formula	symmetry	system	functional	work function [eV]
CeGaO3	Pnma	(100) surface, 5.5 Å film	DFT (PBEsol)	2.73